At the r2SCAN+U level, O22 V9 [P-1, triclinic] shows a volume of the unit cell of 1524 Å³ and a number of formula units Z of 4. At the r²SCAN level, Ca2 Ni1 Si3 [Pmmn, orthorhombic] shows a volume of the unit cell (12 atoms) of 227.5 Å³ and a volume per atom of 18.96 Å³. According to DFT-LDA, carbon dioxide (CO2) [Fm-3m, cubic] has a volume of the unit cell of 83.81 Å³, a number of atoms in the cell of 12 and a volume per atom of 6.984 Å³. At the PBE+D3(BJ) level, Sn1 Te4 Zr1 [P2/m, monoclinic] shows a volume of the unit cell of 183.0 Å³ and a number of atoms in the cell of 6. According to r²SCAN, B1 Nb4 Ni1 [P4/mcc, tetragonal] has a volume of the unit cell (Z = 2) of 175.6 Å³. At the PET-OMAD-S (machine-learned potential) level, C2 N1 Nb1 Zr2 [P-3m1, trigonal] shows a volume of the unit cell (6 atoms) of 70.87 Å³. At the GGA-PBEsol level, Cd2 Cu1 Pd5 [I4/mmm, tetragonal] shows a volume of the unit cell (Z = 2) of 242.6 Å³. According to GGA-PBEsol, Ru1 V1 W1 [P4/nmm, tetragonal] has a volume of the unit cell of 84.39 Å³ and a number of formula units Z of 2. At the GGA-PBEsol level, Ag1 Au1 Br2 [R3m, rhombohedral] shows a volume of the unit cell (hexagonal axes) of 345.5 Å³ and a number of atoms in the cell of 12. At the SOGGA level, Au1 Cu2 Ga1 Sc4 [R-3m, rhombohedral] shows a volume of the unit cell (hexagonal axes, Z = 3) of 420.9 Å³ and a volume per atom of 17.54 Å³. At the r2SCAN+U level, O9 Ti1 V3 [P21, monoclinic] shows a volume of the unit cell (26 atoms) of 316.9 Å³. At the GGA-PBEsol level, Ba1 Ca1 Ge4 Rh6 [P6/mmm, hexagonal] shows a volume of the unit cell of 208.1 Å³, a number of formula units Z of 1 and a volume per atom of 17.34 Å³. According to r²SCAN, Ag4 Au1 Sn1 [Amm2, orthorhombic] has a volume of the unit cell of 221.9 Å³ and a number of atoms in the cell of 12. According to r2SCAN+rVV10, Al1 F6 Tl1 [P42/m, tetragonal] has a volume of the unit cell of 173.9 Å³, a number of atoms in the cell of 16 and a volume per atom of 10.87 Å³. According to r2SCAN+rVV10, Hf1 Se10 W4 [P-3m1, trigonal] has a volume of the unit cell of 323.1 Å³ and a number of atoms in the cell of 15. At the PET-OMAD-S (machine-learned potential) level, Hg4 Se1 Te3 [Amm2, orthorhombic] shows a volume of the unit cell of 531.1 Å³ and a number of formula units Z of 2. At the r²SCAN level, Ag1 Al4 Ga1 S8 [F-43m, cubic] shows a volume of the unit cell of 1041 Å³, a number of atoms in the cell of 56 and a volume per atom of 18.59 Å³. According to r2SCAN+D3(BJ), iodine bromide (IBr) [Cmcm, orthorhombic] has a volume of the unit cell (8 atoms) of 300.1 Å³. According to rVV10, Ge2 Mg3 O6 Zn1 [P4mm, tetragonal] has a volume of the unit cell of 177.3 Å³, a number of formula units Z of 1 and a volume per atom of 14.77 Å³. According to r²SCAN, gallia (Ga2O3) [Cc, monoclinic] has a volume of the unit cell of 270.0 Å³ and a number of atoms in the cell of 20. At the SevenNet-l3i5 (machine-learned potential) level, Ge3 Pb3 Sn2 [Fmm2, orthorhombic] shows a volume of the unit cell (Z = 4) of 1098 Å³ and a volume per atom of 34.32 Å³. According to vdW-DF3-opt1, Hf1 S4 Sn1 [Cm, monoclinic] has a volume of the unit cell of 269.9 Å³ and a number of atoms in the cell of 12. According to PET-OMat-S (machine-learned potential), Ni1 Sb5 Sn4 [Fmmm, orthorhombic] has a volume of the unit cell of 1092 Å³, a number of formula units Z of 4 and a volume per atom of 27.31 Å³. According to PET-MAD-S 1.6 (machine-learned potential), rhombohedral bismuth has a volume of the unit cell (hexagonal axes) of 220.8 Å³, a number of atoms in the cell of 6 and a volume per atom of 36.79 Å³. At the GGA-PBE level, zinc telluride (ZnTe) [P6422, hexagonal] shows a volume of the unit cell of 159.9 Å³ and a number of atoms in the cell of 6. At the r²SCAN level, Mg1 Pt6 Si2 Zn3 [R3m, rhombohedral] shows a volume of the unit cell (hexagonal axes, 36 atoms) of 559.9 Å³ and a volume per atom of 15.55 Å³. According to PET-OMat-S+D3(BJ) (machine-learned potential), Bi1 Sb1 Te3 [R3m, rhombohedral] has a volume of the unit cell (hexagonal axes) of 493.7 Å³, a number of atoms in the cell of 15 and a volume per atom of 32.91 Å³. According to MACE-MPA-0 (machine-learned potential), Pd3 Rh3 Sc1 Y5 [Imm2, orthorhombic] has a volume of the unit cell (24 atoms) of 491.9 Å³. According to r²SCAN, Ga1 Ir1 Li1 Ta1 [F-43m, cubic] has a volume of the unit cell (Z = 4) of 228.8 Å³. According to HSE, delafossite AgScO2 has a volume of the unit cell (hexagonal axes, 12 atoms) of 166.2 Å³. According to rev-vdW-DF2, Bi2 Ge1 Te4 [R-3m, rhombohedral] has a volume of the unit cell (hexagonal axes) of 680.9 Å³, a number of formula units Z of 3 and a volume per atom of 32.43 Å³. At the r²SCAN level, Cs3KLi2Sb2 [Pm] shows a volume of the unit cell of 335.3 Å³, a number of formula units Z of 1 and a volume per atom of 41.91 Å³.